DFT results

formula & space group & method & theoretical band-gap energy [eV] \\
\hline
ZnCdS2 & P-4m2 & HSE06@PBE & 2.5 \\
SrBe2WO6 & No. 88 & DFT (r2SCAN) & 3.7 \\